formula  symmetry  case  theory  r2SCAN work of adhesion Wad to α-Al₂O₃(0001) [J/m²]
HfOs  Pm-3m  partner: sapphire(0001), face: (1 1 0)  r2SCAN  1.50